DFT results

Within r²SCAN, Be2AmSi2O7 (space group Pmn21) is found to have a unit cell volume (24 atoms) of 255.8 Å³.

Within r²SCAN, Mg4ZrTa3N8 (space group No. 166) is found to have a conventional cell volume (hexagonal axes) of 509.8 Å³ and a number of formula units Z of 3.

AgHg2AlTe4 (space group No. 121) was studied in r²SCAN+rVV10, where its volume of the unit cell equals 518.6 Å³ and its number of atoms in the cell equals 16.

Within r²SCAN, cubic potassium zinc fluoride is found to have a conventional cell volume (Z = 1) of 66.45 Å³.

Within HSE06+D3, Bi4As2Se3 (space group P-3m1) is found to have a unit cell volume (Z = 1) of 241.3 Å³.

Within GGA-PBEsol, CuGaAl (space group No. 129) is found to have a volume of the unit cell (6 atoms) of 93.87 Å³.

Within r²SCAN, HgGeTeO6 (space group P312) is found to have a unit cell volume of 111.9 Å³, a number of formula units Z of 1 and a volume per atom of 12.44 Å³.

Within optB86b-vdW, Ga2Al2As3Sb (space group C2) is found to have a unit cell volume (16 atoms) of 395.6 Å³.